Formula, Space group, System, Functional, Remark, Result, measured
CaGaP, Pnma, -, r2SCAN meta-GGA, -, Ga quadrupolar coupling magnitude 29.1 MHz; highest nuclear quadrupole resonance frequency of gallium 15.2 MHz; electric field gradient V_zz at P 7.20 ×10²¹ V/m²; (V_xx − V_yy)/V_zz at the P site 0.35, -
Pd₃Pt₂In, P2₁/m, -, r2SCAN meta-GGA, -, Pd 4d PDOS per atom integrated over occupied states 9.3; E_F-referenced center of mass of the occupied Pd 4d partial DOS -2.63 eV; Pt 5d PDOS per atom integrated over occupied states 9.0; E_F-referenced center of mass of the occupied Pt 5d partial DOS -2.84 eV; In 5s PDOS per atom integrated over occupied states 1.1; E_F-referenced center of mass of the occupied In 5s partial DOS -6.70 eV, -
lithium hexafluorostannate (Li₂SnF₆), R3, -, HSE06 hybrid DFT, -, calculated minimum vertical band gap 7.954 eV, -
perovskite bismuth indate, Pna2₁, "N on the O site, crystallographic site 4a located at 0.05, 0.61, 0.46", r2SCAN with HSE06 band edges, -, PL band width W(300 K) for electron capture by the 0 state 0.51 eV, -
beta-zinc diphosphide, P2₁/c, "vacancy on the P sublattice, Wyckoff 4e, x = 0.38, y = 0.57, z = 0.72", HSE06 hybrid DFT, further charges may be stable, PL band width W(300 K) for electron capture by the +1 state 0.20 eV, -
BaInCrF₆, P3m1, -, r2SCAN + SOC, -, m_L(Cr) with spins along the c direction -0.026 μ_B; Cr orbital magnetic moment (spin quantization axis along a) -0.025 μ_B, -
YInSe₃, R3m, -, rev-vdW-DF2, -, calculated VBM–CBM gap 0.6 eV, -
VMnRuGe, F4̄3m, -, r2SCAN meta-GGA, -, V 3d PDOS at E_F (states/eV/V atom) 0.26; Mn 3d PDOS at E_F (states/eV/Mn atom) 0.18; Ru 4d PDOS at E_F (states/eV/Ru atom) 0.086; Ge 4s PDOS at E_F (states/eV/Ge atom) 0.00; Ge 4p PDOS at E_F (states/eV/Ge atom) 0.010, -
Cs₂BaNp₂O₇, I4/mmm, -, r2SCAN meta-GGA, -, m_e* in the ab plane 4.5 m₀, -
Mg2Al4Si5O18, P1, -, r2SCAN shifted to the HSE06 gap, -, n(0) 1.51; electronic part of the relative permittivity (ε_el) 2.27; optical constant n at 589 nm 1.52; birefringence in the long-wavelength limit 0.010; birefringence at a wavelength of 589 nm 0.011; Abbe number 80, "Mg2Al4Si5O18 (cordierite): refractive index 1.55 (at 589 nm, single value listed); Mg2Al4Si5O18 (cordierite, Cccm): size of the birefringence 0.01"
SrMn₂C₂ (100), I4/mmm, 3.5 Å thick, DFT (PBEsol), -, magnetization M 0.5 μ_B/atom, -
BaSr₂AlO₄F, I4/mcm, -, "PBEsol, at the ground state's structure", -, estimated energy separation from the Ce³⁺ 5d state to the conduction band minimum 1.11 eV, -
low-temperature orthorhombic La₂NiO₄, -, "neutral vacancy on the La sublattice, La-rich", r2SCAN+U, -, change in total magnetic moment 1 μ_B, -
Cs3LiHg2F9, P-3m1, -, r2SCAN meta-GGA, -, magnetization M 0.1 μ_B/atom, -
KReOBr₄, C2/m, -, r2SCAN+rVV10, -, magnetization M 0.0 μ_B/atom, -
LaZnSn2, P4/nmm, -, r2SCAN meta-GGA, -, La 5d PDOS at E_F (states/eV/La atom) 0.57; La 4f PDOS at E_F (states/eV/La atom) 0.095; Zn 3d PDOS at E_F (states/eV/Zn atom) 0.008; Sn 5s PDOS at E_F (states/eV/Sn atom) 0.031; Sn 5p PDOS at E_F (states/eV/Sn atom) 0.41, -
rhombohedral GaBO₃(101̄1)/tetragonal AuBr(001) heterojunction, -, -, r2SCAN+rVV10 with HSE06 band edges, -, valence band offset ΔE_v (positive if lower in the substrate) -2.79 eV; conduction band offset ΔE_c (positive if lower in the substrate) 1.02 eV, -
MgSb₄Te₇, P3̄m1, -, r2SCAN+rVV10, -, crystal binding energy relative to isolated atoms 2.82 eV atom⁻¹; theoretical density 6.11 g/cc; formation enthalpy with spin-orbit coupling -0.264 eV atom⁻¹, -
Ho₆OsO₁₂, R3̄, -, r2SCAN meta-GGA, -, atomic volume 13 Å^3/atom, -
Ba₂ZnO₃, C2/c, Cr on the Zn site, r2SCAN with HSE06 band edges, -, emission FWHM at room temperature for hole capture in charge state +1 0.73 eV, -
CsTaB₂O₆, Pmn2₁, -, r2SCAN meta-GGA, -, formation energy -2.8 eV atom⁻¹, -
glassy Al₀.₅N₀.₅, -, "C interstitial, site-averaged, E_F at VBM, referenced to graphite", r2SCAN meta-GGA, the same calculation in HSE06 failed its lab check in oxides; a learned potential made the glass, E_f (q = +3) 1.30 eV; E_f (q = +2) 0.80 eV; E_f (q = +1) 2.05 eV; E_f (q = 0) 3.28 eV; E_f (q = -1) 4.97 eV; E_f (q = -2) 6.99 eV, -
gamma-gallium selenide, -, "H interstitial, under the most favorable growth conditions for the defect", r2SCAN+rVV10 with HSE06 band edges, -, formation energy at the VBM for charge state +1 1.13 eV; formation energy at the VBM for charge state 0 2.41 eV; formation energy at the VBM for charge state -1 2.55 eV, -
NaCrF4, P21/c, -, r2SCAN+U shifted to the HSE06 gap, -, direct absorption onset at α = 1 μm⁻¹ 5.35 eV; calculated absorption onset relative to the band gap 0.27 eV; direct absorption onset at α = 10 μm⁻¹ 7.07 eV; direct contribution to the absorption coefficient at 589 nm 0.00 per μm; ideal solar conversion efficiency of a 0.5 micron thick PV cell without phonon-assisted absorption 0.0 %, -